DFT results

r2SCAN+rVV10 run on Ba3PtS2 (Immm), T/K = 600 finished: phonon frequency at 50% of cumulative κ_lat (grain size 100 nm) = 44 1/cm, phonon frequency at 90% of cumulative κ_lat (grain size 100 nm) = 99 1/cm
PBEsol run on InGaPSb (P3m1) finished: lowest Γ-point phonon frequency excluding acoustic modes (imaginary reported as negative) = 35.25 1/cm